First-principles data

- HfRuPtSi2 (space group I-4m2, tetragonal): PBEsol (remark: without LO-TO splitting) highest-frequency Γ mode without LO–TO splitting 572 cm^-1
- ordered Ga0.25Al0.75Sb0.5As0.5 (space group P-4m2, tetragonal): PBEsol (remark: without LO-TO splitting) highest-frequency Γ mode without LO–TO splitting 354 cm^-1
- NaHfF5 (space group R-3, rhombohedral): r²SCAN (remark: without LO-TO splitting) highest-frequency Γ mode without LO–TO splitting 605 cm^-1
- CdCl2 (space group R-3m), +2.4% biaxial strain in the (0001) plane: PBE+D3(BJ) (remark: without LO-TO splitting) highest-frequency Γ mode without LO–TO splitting 219 cm^-1